First-principles data

| Formula | Space group | Theory | Optimally tuned αSR [%] | Quadratic spread of the Wannier function used to tune the functional [Å²] |
|---|---|---|---|---|
| Cd2Ge2As3P | C2 | an optimally tuned hybrid (PBE-based) | 23.0 | 3.98 |
| BiBO3 | No. 14 | an optimally tuned hybrid (PBE-based) | 26.9 | 0.92 |
| SrMg2V2O8 | No. 110 | an optimally tuned hybrid (PBE-based) | 23.4 | 1.11 |
| SnB4S7 | No. 31 | an optimally tuned hybrid (PBE-based) | 28.8 | 1.97 |